## tetragonal CdBi2 (I4/mmm)
r2SCAN+rVV10 results
electrons per atom (filled shells, Cd 4d): 10
band centre from the Fermi level (filled shells, Cd 4d): -9.17 eV
electrons per atom (filled shells, Bi 6s): 1.9
band centre from the Fermi level (filled shells, Bi 6s): -11.01 eV
electrons per atom (filled shells, Bi 6p): 3.4
band centre from the Fermi level (filled shells, Bi 6p): -2.81 eV

## orthorhombic La3Ag2Sn (Cmmm)
r2SCAN results
electrons per atom (filled shells, Sn 5s): 1.4
band centre from the Fermi level (filled shells, Sn 5s): -7.19 eV
electrons per atom (filled shells, Sn 5p): 2.9
band centre from the Fermi level (filled shells, Sn 5p): -1.74 eV

## Tl4OBr2 (P21/m)
r2SCAN+rVV10 results
electrons per atom (filled shells, Tl 6s): 1.7
band centre from the valence band top (filled shells, Tl 6s): -3.66 eV
electrons per atom (filled shells, Tl 6p): 0.8
band centre from the valence band top (filled shells, Tl 6p): -2.45 eV
electrons per atom (filled shells, O 2p): 4.9
band centre from the valence band top (filled shells, O 2p): -1.77 eV

## K2Rh2GeO6 (C2/m)
r2SCAN results
electrons per atom (filled shells, Ge 4p): 0.9
band centre from the valence band top (filled shells, Ge 4p): -5.76 eV
electrons per atom (filled shells, O 2p): 4.9
band centre from the valence band top (filled shells, O 2p): -4.03 eV

## rhombohedral ZrCo4Ga3 (R-3m)
r2SCAN results
electrons per atom (filled shells, Ga 4p): 2.4
band centre from the Fermi level (filled shells, Ga 4p): -4.06 eV

## monoclinic KAsP2S6 (P2_1)
r2SCAN+rVV10 results
electrons per atom (filled shells, S 3p): 4.5
band centre from the valence band top (filled shells, S 3p): -2.15 eV

## rhombohedral Rb2BaP2O7 (R32)
r2SCAN results
electrons per atom (filled shells, O 2p): 5.1
band centre from the valence band top (filled shells, O 2p): -2.30 eV

## orthorhombic GeP2 (Pbam)
r2SCAN+rVV10 results
electrons per atom (filled shells, Ge 4s): 1.3
band centre from the valence band top (filled shells, Ge 4s): -9.46 eV
electrons per atom (filled shells, Ge 4p): 2.5
electrons per atom (filled shells, P 3p): 3.4
band centre from the valence band top (filled shells, P 3p): -3.41 eV

## tetragonal BaAu2GaSi (P4/nmm)
r2SCAN results
electrons per atom (filled shells, Ba 5p): 6.0
band centre from the Fermi level (filled shells, Ba 5p): -13.25 eV
electrons per atom (filled shells, Au 5d): 9.6
band centre from the Fermi level (filled shells, Au 5d): -5.05 eV
electrons per atom (filled shells, Ga 4s): 1.4
band centre from the Fermi level (filled shells, Ga 4s): -5.97 eV

## monoclinic BaCuInP2 (C2/m)
r2SCAN results
electrons per atom (filled shells, Ba 5p): 6.0
band centre from the valence band top (filled shells, Ba 5p): -14.08 eV
electrons per atom (filled shells, Cu 3d): 9.8
band centre from the valence band top (filled shells, Cu 3d): -2.94 eV
electrons per atom (filled shells, In 5s): 1.0
band centre from the valence band top (filled shells, In 5s): -7.04 eV

## TiPd6Sn (P4/mmm)
r2SCAN results
electrons per atom (filled shells, Sn 5p): 2.5
band centre from the Fermi level (filled shells, Sn 5p): -4.45 eV

## Ni4Rh (I4/m)
r2SCAN results
electrons per atom (filled shells, Ni 3d): 8.8
band centre from the Fermi level (filled shells, Ni 3d): -2.31 eV
electrons per atom (filled shells, Rh 4d): 8.4
band centre from the Fermi level (filled shells, Rh 4d): -3.18 eV

## TlBeInF4 (P21/m)
r2SCAN results
electrons per atom (filled shells, Tl 6s): 1.8
band centre from the valence band top (filled shells, Tl 6s): -4.49 eV
electrons per atom (filled shells, Tl 6p): 0.5
band centre from the valence band top (filled shells, Tl 6p): -5.04 eV
electrons per atom (filled shells, In 5s): 1.5
band centre from the valence band top (filled shells, In 5s): -2.78 eV

## C14H12F2N2O3 (P-1)
r2SCAN+rVV10 results
electrons per atom (filled shells, C 2p): 2.6
band centre from the valence band top (filled shells, C 2p): -5.07 eV
electrons per atom (filled shells, H 1s): 0.6
band centre from the valence band top (filled shells, H 1s): -6.38 eV
electrons per atom (filled shells, O 2p): 4.7
band centre from the valence band top (filled shells, O 2p): -3.29 eV

## orthorhombic MnTi2NbO8 (Cmmm)
r2SCAN+U results
electrons per atom (filled shells, Mn 3d): 4.9
band centre from the valence band top (filled shells, Mn 3d): -3.83 eV
electrons per atom (filled shells, Ti 3d): 1.8
band centre from the valence band top (filled shells, Ti 3d): -4.07 eV
electrons per atom (filled shells, Nb 4d): 2.4
band centre from the valence band top (filled shells, Nb 4d): -4.84 eV

## Sc3PtGa3 (C2/m)
r2SCAN results
electrons per atom (filled shells, Ga 4p): 2.6
band centre from the Fermi level (filled shells, Ga 4p): -2.47 eV

## tetragonal Ac3Ta2N5S2 (I4/mmm)
r2SCAN results
electrons per atom (filled shells, Ac 6d): 1.3
band centre from the valence band top (filled shells, Ac 6d): -3.12 eV
electrons per atom (filled shells, Ac 5f): 0.4
band centre from the valence band top (filled shells, Ac 5f): -2.53 eV
electrons per atom (filled shells, Ta 5d): 2.6
band centre from the valence band top (filled shells, Ta 5d): -3.93 eV

## C8H7ClO2Ru (P21/c)
r2SCAN+rVV10 results
electrons per atom (filled shells, Ru 4d): 6.8
band centre from the valence band top (filled shells, Ru 4d): -2.52 eV
electrons per atom (filled shells, H 1s): 0.6
band centre from the valence band top (filled shells, H 1s): -5.74 eV
electrons per atom (filled shells, C 2p): 2.7
band centre from the valence band top (filled shells, C 2p): -5.14 eV

## monoclinic NiAgSb6 (C2/m)
r2SCAN+rVV10 results
electrons per atom (filled shells, Sb 5p): 3.3
band centre from the Fermi level (filled shells, Sb 5p): -3.33 eV

## LaMnGa4 (Cmcm)
r2SCAN results
electrons per atom (filled shells, La 5d): 2.4
band centre from the Fermi level (filled shells, La 5d): -2.60 eV
electrons per atom (filled shells, La 4f): 0.2
band centre from the Fermi level (filled shells, La 4f): -1.43 eV
electrons per atom (filled shells, Mn 3d): 5.6
band centre from the Fermi level (filled shells, Mn 3d): -2.90 eV

## tetragonal Tl9YTe6 (I4/m)
r2SCAN+rVV10 results
electrons per atom (filled shells, Tl 6s): 1.8
band centre from the valence band top (filled shells, Tl 6s): -5.18 eV
electrons per atom (filled shells, Tl 6p): 1.2
electrons per atom (filled shells, Y 4d): 1.8
electrons per atom (filled shells, Te 5s): 1.7
band centre from the valence band top (filled shells, Te 5s): -10.68 eV

## K2Na2Eu4Nb2O13 (C2/c)
r2SCAN results
electrons per atom (filled shells, K 3p): 6.0
band centre from the valence band top (filled shells, K 3p): -13.14 eV
electrons per atom (filled shells, Eu 5d): 1.2
band centre from the valence band top (filled shells, Eu 5d): -2.85 eV
electrons per atom (filled shells, Eu 4f): 6.2
band centre from the valence band top (filled shells, Eu 4f): -0.96 eV

## trigonal CuNiAlF6 (P-31c)
r2SCAN+U results
electrons per atom (filled shells, F 2p): 5.7
band centre from the valence band top (filled shells, F 2p): -7.44 eV

## rhombohedral TlBe2(BO3)F2 (R32)
r2SCAN results
electrons per atom (filled shells, O 2p): 5.0
band centre from the valence band top (filled shells, O 2p): -3.29 eV
electrons per atom (filled shells, F 2p): 5.6
band centre from the valence band top (filled shells, F 2p): -2.69 eV